BaCaB12 (space group Fm-3m) / r²SCAN / unit cell volume: 595.3 Å³ / number of formula units Z: 4